{"formula": "Pd5SnP", "sg": "P4/mmm", "xc": "r2SCAN", "unit-cell volume (7 atoms) [Å³]": 109.2}
{"formula": "NbRh3Ga2", "sg": "P4/mmm", "xc": "HSE06", "unit-cell volume (Z = 1) [Å³]": 84.52, "volume per atom [Å³]": 14.09}
{"formula": "ScRuMoO6", "sg": "P21/c", "xc": "r2SCAN", "unit-cell volume (36 atoms) [Å³]": 396.4, "volume per atom [Å³]": 11.01}
{"formula": "Be4 Cd1 S2 Se3", "sg": "Imm2", "xc": "PET-OMAD-S (machine-learned potential)", "unit-cell volume (20 atoms) [Å³]": 352.5}
{"formula": "Ba2 Ge1 O2 S2", "sg": "P2_1/m", "xc": "r2SCAN", "unit-cell volume [Å³]": 315.7, "number of formula units Z": 2}
{"formula": "R8 Si", "xc": "PET-MAD-S 1.6 (machine-learned potential)", "unit-cell volume (hexagonal axes) [Å³]": 436.5, "number of atoms in the cell": 24}
{"formula": "Ba3 Bi1 Cl3 Sb2 Sr3", "sg": "Cm", "xc": "PBEsol", "unit-cell volume [Å³]": 864.3, "number of atoms in the cell": 24, "volume per atom [Å³]": 36.01}
{"formula": "La1 N3 Ni1", "sg": "C2/m", "xc": "r2SCAN", "unit-cell volume (Z = 4) [Å³]": 319.4}
{"formula": "Cu2 Pu1 Si2", "sg": "I4/mmm", "xc": "LDA", "unit-cell volume [Å³]": 149.0, "number of formula units Z": 2}
{"formula": "Cu4 P1", "sg": "I4/m", "xc": "HSE12", "unit-cell volume (Z = 2) [Å³]": 121.2}
{"formula": "Pd4 Ti3 Zn4", "sg": "Immm", "xc": "r2SCAN", "unit-cell volume [Å³]": 325.2, "number of atoms in the cell": 22}
{"formula": "Ga2 Hg1 O6 Pb2", "sg": "R-3m", "xc": "PBEsol", "unit-cell volume (hexagonal axes) [Å³]": 552.8, "number of formula units Z": 3, "volume per atom [Å³]": 16.75}